First-principles data

La5RuSe4 in I4/m; rMS-RPBEl; density of states within about 0.2 eV of the Fermi level 0.862 states/eV per atom
Hf2Zr3Se4Te6 in Cm, no. 8, freestanding sheet, 1-layer; DFT-r2SCAN; density of states within about 0.2 eV of the Fermi level 0.157 states/eV per atom